DFT results

chalcopyrite ZnSiAs2; WC; volume of the conventional unit cell: 348.9 Å³; number of formula units Z: 4
Cs3RhTl2Pb2 (P4/mmm, no. 123); r2SCAN; unit cell volume: 773.0 Å³; number of formula units Z: 2
CrRuP (P-62m); PBEsol; volume of the unit cell (9 atoms): 113.9 Å³
Ti5NbMo4Co2 (I4/mmm, no. 139); r2SCAN; unit cell volume (24 atoms): 362.8 Å³; volume per atom: 15.12 Å³
CrAu5 (Pmmm, no. 47); PBEsol (remark: doubtful: it relaxed to a cell whose proportions differ from the given one's by over 8%); conventional cell volume (6 atoms): 99.67 Å³; volume per atom: 16.61 Å³
Rb2NaRhF6 (Fm-3m, no. 225); r2SCAN+rVV10; unit cell volume: 593.6 Å³; number of formula units Z: 4; volume per atom: 14.84 Å³
Sc2ZrTaN5 (Cmcm, no. 63); r2SCAN; unit cell volume: 414.7 Å³; number of atoms in the cell: 36
Sr3ScIrO6 (R-3c, no. 167); r2SCAN; unit cell volume (hexagonal axes, Z = 6): 902.9 Å³
ScMn5Ga7 (Imm2, no. 44); r2SCAN; unit cell volume (26 atoms): 398.8 Å³
Zr2AlN (C2/m, no. 12); HSEsol; volume of the unit cell (8 atoms): 127.9 Å³
CaTiPd2 (P4/mmm, no. 123); LDA; conventional cell volume: 70.06 Å³; number of formula units Z: 1
RuNi3Si4 (Pm, no. 6); PBEsol; volume of the unit cell: 97.75 Å³; number of atoms in the cell: 8
LiCu2Al (Fm-3m, no. 225); PBE; unit cell volume: 205.0 Å³; number of formula units Z: 4
CaZrF6 (C2/m, no. 12); mBEEF; unit-cell volume (Z = 2): 315.7 Å³; volume per atom: 19.73 Å³
Sr2ZrTiO6 (P4/mmm, no. 123); rigid-ion Morse (force field); volume of the conventional unit cell: 132.1 Å³; number of formula units Z: 1
AgAuBi8 (C222, no. 21); PBEsol; volume of the unit cell (Z = 2): 580.8 Å³